Simulation summary

Formula & Symmetry & Functional & Bulk modulus [GPa] \\
\hline
RuLu$_2$ & I4/mcm & DFT-r2SCAN & 90 \\
AuLaCaSe$_3$ & Cmcm & r2SCAN+rVV10 & 52 \\
BiAgBaSe$_3$ & Cmcm & r2SCAN+rVV10 & 48 \\
BaKSbO$_4$ & I4mm & DFT-r2SCAN & 96 \\